Computed values

* EuI2N2Sr3 [P3m1], 151Eu Mössbauer spectrum: r²SCAN+rVV10 δ(Eu) relative to EuF3 -9.1 mm/s, Eu Mössbauer quadrupole coupling constant e²qQ 10.90 mm/s, electric field gradient Vzz at Eu 8.67 ×10²¹ V/m², Eu quadrupolar asymmetry parameter ηQ 0.00
* CuEuO6Te [P-31c], 151Eu Mössbauer spectrum: r²SCAN δ(Eu) relative to EuF3 0.8 mm/s
* EuF6KRb2 [P2_1/c], 151Eu Mössbauer spectrum: r²SCAN δ(Eu) relative to EuF3 2.3 mm/s